Calculated properties

crystal & space group & functional & result \\
\hline
Cs4Ge(P2S6)2 & C2/c & r2SCAN+rVV10 & elastic constant (C44) 5.1 GPa; elastic constant (C55) 6.6 GPa; elastic constant (C66) 6.7 GPa; elastic constant (C15) 0.0 GPa; elastic constant (C25) 0.1 GPa; elastic constant (C35) 1.8 GPa \\
CaIn2Se4 & Cccm & r2SCAN+rVV10 & gap slope with pressure -54.1 meV/GPa; calculated gap slope with log volume 1.95 eV; calculated least direct gap slope with log volume -1.02 eV; hydrostatic bulk modulus 36.1 GPa \\